francium thallium gallium chloride Fr₂TlGaCl₆ (No. 225) by PBE0-1/3 → cell volume 1299 Å³, number of formula units Z 4
Sc2AlSi2 (P4/mbm) by PBEsol → cell volume (Z = 2) 169.8 Å³
strontium aluminum oxide Sr₃Al₂O₆ (No. 139) by r2SCAN → cell volume 283.6 Å³, number of atoms in the cell 22
rhenium nickel silicide ReNi₂Si (No. 225) by optB86b-vdW → cell volume 192.7 Å³, number of atoms in the cell 16, volume per atom 12.04 Å³
copper silver aluminum oxide CuAgAl₂O₄ (No. 82) by PBEsol → cell volume 186.9 Å³, number of atoms in the cell 16, volume per atom 11.68 Å³
cadmium aluminum gallium sulfide CdAlGaS₄ (No. 3) by PBE → cell volume 327.6 Å³, number of formula units Z 2, volume per atom 23.40 Å³
intermetallic Ta₄Nb₇ (No. 2) by PET-MAD-S 1.6 (machine-learned potential) → cell volume 200.6 Å³, number of atoms in the cell 11
potassium vanadium molybdenum oxide KVMoO₆ (No. 8) by r2SCAN+rVV10 → cell volume 256.1 Å³, number of formula units Z 2
Co₂Si₃Te₃ (No. 148) by r2SCAN+rVV10 → cell volume (hexagonal axes) 1852 Å³, number of atoms in the cell 96
Co₄SiGe (No. 123) by HSE06 (remark: doubtful: the cells may be in different spin or electronic states, so their differences needn't come from the stated change) → cell volume 80.67 Å³, number of formula units Z 1
bismuth manganese palladium oxide Bi₂MnPdO₆ (No. 15) by r2SCAN+U → cell volume (Z = 4) 500.4 Å³, volume per atom 12.51 Å³
niobium tungsten vanadium carbide NbWVC₃ (No. 8) by PBEsol → cell volume (Z = 2) 123.1 Å³
intermetallic Th₂Pd (No. 140) by r2SCAN+rVV10 → cell volume 314.3 Å³, number of formula units Z 4
intermetallic Hf₄TiV (No. 38) by PET-OMat-S (machine-learned potential) → cell volume 242.1 Å³, number of formula units Z 2
Ba2TlSbO6 (I4/m) by HSE12s+SOC → cell volume 290.3 Å³, number of formula units Z 2
B2 IrAl (Pm-3m) by WC → cell volume 26.92 Å³, number of formula units Z 1, volume per atom 13.46 Å³